DFT results

CaCuO2 [Cmmm] was studied in r²SCAN+U with independent particles and r²SCAN+U's gap, where absorption reaches 1 per μm (remark: by direct transitions alone, 0.49 eV above the indirect gap), where its photon energy at which absorption reaches 1 per μm equals 1.86 eV.
Within r²SCAN with independent particles and HSE06's gap, where absorption reaches 1 per μm, GaSe [P-6m2] (remark: by direct transitions alone, 0.33 eV above the indirect gap) is found to have a photon energy at which absorption reaches 1 per μm of 2.01 eV.